Computed values

We ran the study of adsorption in BEEF-vdW (on RPBE's structures) on the (110) LiRh$_2$Bi surface in Fm-3m, #225 and found that its spread of the adsorption energy of H over BEEF-vdW's ensemble is 0.11 eV, its spread of the adsorption energy of OOH over BEEF-vdW's ensemble is 0.46 eV and its spread of the adsorption energy of H less that of OOH over BEEF-vdW's ensemble is 0.38 eV. When the (31-2) surface of Sc2Hf3N5 in C2/m (slab: large) is calculated with the study of adsorption in BEEF-vdW (on RPBE's structures), the spread of the adsorption energy of H over BEEF-vdW's ensemble is 0.22 eV.